Computed values

Task: estimate the r²SCAN result for orthorhombic Au₄Pd₅Ca₂ in Fmmm.
Answer: states at the Fermi level per eV per atom of its element (Ca 3d) 0.15, states at the Fermi level per eV per atom of its element (Pd 4d) 0.47 and states at the Fermi level per eV per atom of its element (Au 5d) 0.11

Task: estimate the r²SCAN result for cubic AlTi₃C₄ in Pm3̄m.
Answer: rms displacement along one axis at 0 K (Ti) 0.037 Å, rms displacement along one axis at 0 K (Al) 0.049 Å and rms displacement along one axis at 0 K (C) 0.052 Å

Q: What does r2SCAN+rVV10 with HSE06 band edges give for interstitial La in LaMg3Bi3 in R-3?
A: The unpaired electrons (charge +3) is 0.00, the unpaired electrons (charge +2) is 1, the unpaired electrons (charge +1) is 2 and the unpaired electrons (charge 0) is 3.

Task: estimate the r²SCAN result for orthorhombic InCuMg in Pnma.
Answer: plasma frequency 5.70 eV, rms Fermi velocity 8.83 ×10⁵ m/s, resistivity times mean free path 14.1 ×10⁻¹⁶ Ω m², lowest plasma frequency 5.30 eV, highest plasma frequency 5.93 eV and resistivity times mean free path along best axis 12.5 ×10⁻¹⁶ Ω m²

Task: estimate the r2SCAN+rVV10 result for a HfSe₃/ZrSSe van der Waals heterostructure.
Answer: binding energy 15.2 meV/Å², spacing 3.50 Å and interface dipole -0.124 eV

Task: estimate the r²SCAN result for orthorhombic sodium tetrafluoroberyllate in Cmcm.
Answer: density 2.66 g/cm³ and cohesive energy 4.59 eV/atom
When Na2BeF4 (orthorhombic, Pnma) is measured, the density is 2.47 g/cm³ (298 K).

Task: estimate the r²SCAN result for rhombohedral YCsSe₂ in R3̄m.
Answer: hole mass (harmonic mean over directions) 0.495 m_e

Task: estimate the PBEsol result for the (110) surface of PbSn2S2Se in Cmc21 (11.3 Å film) (remark: doubtful: the cell's symmetry or starting geometry may have kept it from a lower structure).
Answer: surface ionization energy 4.49 eV

Q: What does HSE06 with spin–orbit coupling give for mobile holes (h⁺) in trigonal rubidium aluminum sulfate in P3̄m1?
A: The Seebeck coefficient at 300 K (doping 1e+18 per cm³) is 795 μV/K, the Seebeck coefficient at 300 K (doping 1e+19 per cm³) is 597 μV/K, the Seebeck coefficient at 300 K (doping 1e+20 per cm³) is 398 μV/K and the Seebeck coefficient at 300 K (doping 1e+21 per cm³) is 201 μV/K.

Q: What does PBEsol give for rhombohedral CuGeAsTe in R3m (in the CuSiAsTe lattice)?
A: The lowest optical phonon at the zone centre (negative if imaginary) is 40.27 cm⁻¹.

Q: What does r²SCAN give for Ba2AgTaO6 in Fm-3m?
A: The rms displacement along one axis at 298 K (Ag) is 0.056 Å, the rms displacement along one axis at 298 K (Ba) is 0.082 Å, the rms displacement along one axis at 298 K (Ta) is 0.057 Å and the rms displacement along one axis at 298 K (O) is 0.100 Å.

Q: What does r²SCAN give for the (011) surface of Y2Ge2O7 in P21/m?
A: The surface energy is 1.06 J/m².